DFT results

[HSE06] NbHf₃CN₂ (I4mm): formation energy = -1.2 eV per atom
[SevenNet-0+D3(BJ) (machine-learned potential)] ZrP₂O₆F₂ (P3̄m1), +3% biaxial strain in the (0001) plane, other dimensions held: lowest optical phonon at the zone centre (negative if imaginary) = 65.22 cm⁻¹
[mBEEF] Al₅NiAgRh (P3m1), at 4 GPa: calculated band gap = 0.0 eV
[r2SCAN] CoPt–a-Al₂O₃ interface (remark: a learned potential made the glass; this method failed a lab check: effective work function on HfO₂): effective work function = 5.00 eV
[r2SCAN] Cu₂SrLi₂N₂ (I4₁/amd): volume = 13 Å³ per atom
[r2SCAN] ScInS2 (P63/mmc): lowest optical phonon at the zone centre (negative if imaginary) = 30.63 cm⁻¹
[PBEsol] GaAl₂Zn₃Ir₆ (Immm), +2.4% shear strain between [001] and [010]: lowest optical phonon at the zone centre (negative if imaginary) = 81.11 cm⁻¹
[r2SCAN+rVV10] Y₈SbP₃Te₄ (R3̄m) (remark: metallic, and in good metals electrons carry most of the heat): bulk over shear modulus = 1.57, longitudinal sound speed = 4.96 km/s, transverse sound speed = 2.91 km/s, mean sound speed = 3.23 km/s, Debye temperature = 322 K, minimum lattice thermal conductivity = 0.67 W/(m K)